DFT results

- antifluorite lithia: DFT-LDA volume of the unit cell 90.72 Å³, number of formula units Z 4, volume per atom 7.560 Å³
- intermetallic HfZr [No. 123]: r2SCAN meta-GGA volume of the unit cell 45.78 Å³, number of formula units Z 1
- potassium sodium vanadium oxide (K₂NaVO₄) [No. 11]: r2SCAN meta-GGA volume of the unit cell 258.1 Å³, number of formula units Z 2
- Cd2Pb2SnS5 [R3m]: r2SCAN meta-GGA volume of the unit cell (hexagonal axes) 707.5 Å³, number of atoms in the cell 30